Computed values

Task: estimate the PBEsol+SOC result for Y$_2$Co$_2$In in Immm.
Answer: density of states within about 0.2 eV of the Fermi energy 0.854 states/eV per atom, highest spin moment of any atom 0.319 μB and maximum on-site orbital magnetic moment (absolute value) 0.018 μB

Task: estimate the r²SCAN with HSE06 band edges result for a selenium vacancy (V$_\text{Se}$) in Ag$_2$PSe$_3$ in P2$_1$2$_1$2$_1$ (site 4a at 0.24 0.2 0.79, in the growth that favours it most).
Answer: formation energy with the Fermi level at midgap 0.70 eV

Q: What does r2SCAN give for CsLiBaP$_2$O$_7$ in P2$_1$/c?
A: The K$_0$ is 37 GPa.

Q: What does r2SCAN give for Mn$_4$ZnGaN$_2$ in P-6m2 (remark: metallic, and in good metals electrons carry most of the heat)?
A: The B/G is 1.23, the longitudinal elastic wave velocity (v$_l$) is 5.15 km/s, the shear-wave speed c$_s$ is 3.22 km/s, the Debye sound velocity v$_D$ is 3.55 km/s, the Debye temperature is 463 K and the minimum lattice thermal conductivity is 1.2 W/m-K.

Task: estimate the r2SCAN result for Sr2MgIn3Al4 in P-4m2.
Answer: size of the Mg NMR quadrupolar coupling C$_Q$ 6.44 MHz and frequency of the uppermost Mg NQR line 1.93 MHz

Q: What does HSE06 give for LiRuF$_6$ in R-3?
A: The computed min. direct gap is 3.71 eV.

Q: What does r²SCAN with spin–orbit coupling give for free holes in Ag$_3$SF in R3 (remark: The undoped crystal's own electrons and holes change the coefficient by 10 μV/K or more up to 10¹⁸ per cm³ at 600 K and up to 10¹⁹ at 900 K, and the second set's often at heavier doping and lower temperature too. Those values, of which some even have their sign reversed, hang on the gap, and on giving electrons and holes the same relaxation time. r2SCAN usually makes a gap too narrow. HSE06 gives these bands a gap of 1.43 eV)?
A: The thermopower at 300 K for a doping level of 1e+18 cm⁻³ is 638 μV K⁻¹, the thermopower at 300 K for a doping level of 1e+19 cm⁻³ is 440 μV K⁻¹, the thermopower at 300 K for a doping level of 1e+20 cm⁻³ is 246 μV K⁻¹ and the thermopower at 300 K for a doping level of 1e+21 cm⁻³ is 91 μV K⁻¹.

Q: What does r²SCAN+U+rVV10 shifted to the HSE06 gap give for K$_5$MnCl$_8$ in Cmmm?
A: The computed E$_{onset}$ − E$_g$ is 0.71 eV, the optical absorption edge at 10 μm⁻¹ (direct transitions only) is 3.28 eV, the optical absorption coefficient for vertical transitions at a wavelength of 589 nm is 0.00 per μm and the ideal solar cell efficiency for a 0.5 μm thick absorber with direct absorption only is 5.1 %.

Q: What does PBEsol give for ZrNb$_2$Al$_2$ in P4/mbm?
A: The K$_0$ is 146 GPa.

Task: estimate the r2SCAN result for NiRhAs in P4/nmm.
Answer: vibrational contribution to the free energy at 50 K 33 meV per atom, vibrational contribution to the free energy at 100 K 30 meV per atom, vibrational contribution to the free energy at 200 K 13 meV per atom, vibrational contribution to the free energy at 298 K -14 meV per atom, vibrational contribution to the free energy at 600 K -141 meV per atom and vibrational contribution to the free energy at 1000 K -369 meV per atom

Q: What does r²SCAN+rVV10 give for GaHf$_2$Te$_4$ in C2/m?
A: The computed VBM–CBM gap is 0.00 eV.

Q: What does HSE06 give for warwickite MgGaO(BO$_3$)?
A: The computed VBM–CBM gap is 5.29 eV.

Q: What does HSE06 give for WCo$_5$ in P-62m (remark: doubtful: the cells may be in different spin or electronic states, so their differences needn't come from the stated change)?
A: The magnetic moment per atom is 1.37 μ_B/atom.

Task: estimate the r2SCAN result for Ca2Pd3ZnSn4 in P-4m2.
Answer: size of the Zn NMR quadrupolar coupling C$_Q$ 3.06 MHz and frequency of the uppermost Zn NQR line 0.918 MHz

Q: What does PBEsol give for MgSc$_3$Mn$_2$ in P4/mmm?
A: The lowest zone-center optical phonon frequency (negative if imaginary) is 96.90 cm^-1.

Q: What does r²SCAN+rVV10 give for the (110) Ba$_2$Al$_2$S$_5$ surface in C2/c (top layer BaAl, then 2 S, from the bulk band edges)?
A: The surface ionization potential is 4.74 eV.

Task: estimate the r²SCAN+U result for MgGaVO₄ in No. 91.
Answer: C11 348 GPa, C12 98.6 GPa, C13 140 GPa, C33 287 GPa, C44 103 GPa and C66 74.4 GPa

Task: estimate the r²SCAN+rVV10 result for K$_2$CaMgSb$_2$ in P-4m2 (at 600 K).
Answer: lattice thermal conductivity along the a axis within a single 100 nm grain 1.0 W/m-K, κ$_L$ ∥ b (within one 100 nm grain) 1.0 W/m-K and lattice thermal conductivity along the c axis within a single 100 nm grain 0.49 W/m-K

Q: What does r2SCAN give for TaV2C2 in R-3m?
A: The size of the V NMR quadrupolar coupling C$_Q$ is 1.71 MHz, the frequency of the uppermost V NQR line is 0.366 MHz, the electric field gradient (EFG) V$_{zz}$ at carbon nuclei is 0.25 ×10²¹ V/m² and the EFG asymmetry parameter η at the C site is 0.00.

Task: estimate the r2SCAN result for SrCdGa3 in I-4m2.
Answer: density of electronic states at ε$_F$ 0.23 per eV per atom

Q: What does r2SCAN give for antiperovskite Mg$_3$SbN (at 600 K)?
A: The median MFP of heat-carrying phonons is 8.7 nm, the median v$_g$ (heat carriers) is 3.3 km/s and the median lifetime of the phonons responsible for heat conduction is 3.1 ps.

Task: estimate the HSE06 result for HfZr$_2$TiO$_8$ in C222 (+3% biaxial strain in the (010) plane, other dimensions held).
Answer: computed lowest direct bandgap 4.255 eV

Q: What does HSE06 give for SrTe$_2$ in Pa-3?
A: The computed min. direct gap is 2.57 eV.

Task: estimate the r²SCAN+rVV10 with HSE06 band edges result for Ag$_2$GeS$_3$(100) grown on PbF$_2$(111).
Answer: VBM of Ag$_2$GeS$_3$ relative to PbF$_2$ 1.65 eV

Task: estimate the HSE06 result for K$_2$ZrBr$_2$Cl$_4$ in C2/m.
Answer: computed min. direct gap 4.52 eV, computed band gap including spin-orbit coupling 4.37 eV and computed E$_g$^dir (with SOC) 4.37 eV

Q: What does HSE06 give for LaBiAl$_2$O$_6$ in Imm2?
A: The computed VBM–CBM gap is 4.79 eV.

Q: What does HSE06 give for Sn$_2$GeSiO$_8$ in C2/m?
A: The computed lowest direct bandgap is 3.479 eV.

Q: What does r2SCAN give for ScHf$_2$As$_3$ in C2/m?
A: The imaginary part of the dielectric constant due to interband transitions at 3 eV is 13 and the imaginary part of the dielectric constant due to interband transitions at 5 eV is 9.2.

Task: estimate the r²SCAN+rVV10 result for Sn$_2$O$_3$ in R-3.
Answer: phonon cut-off frequency ν$_{max}$ 659 cm^-1, maximum longitudinal phonon frequency at the Gamma point 659 cm^-1, average phonon wavenumber 329 cm^-1, first-moment Debye temperature 631 K, largest gap in the phonon spectrum 60 cm^-1 and vibrational energy at 0 K 61.2 meV per atom

Q: What does HSE06 give for Ag$_2$Al in Cmcm?
A: The density of states within about 0.2 eV of the Fermi energy is 0.243 states/eV per atom.

Task: estimate the PBEsol result for Ti$_3$C$_2$ in R-3m.
Answer: density of states within about 0.2 eV of the Fermi energy 0.484 states/eV per atom, direction-averaged Drude plasma frequency 3.155 eV, ħω_p,ab 3.441 eV, Drude plasma energy ħω_p along the c axis 2.485 eV, bulk resistivity × MFP, directional mean 16.93 10⁻¹⁶ Ω m² and resistivity–mean free path product in the basal plane 14.33 10⁻¹⁶ Ω m²

Task: estimate the PBEsol result for a (110) film of Mn2Fe3Co2 (about 11 Å thick (on the ordered crystal's own axes), with Pd for the outermost Co).
Answer: computed VBM–CBM gap 0.00 eV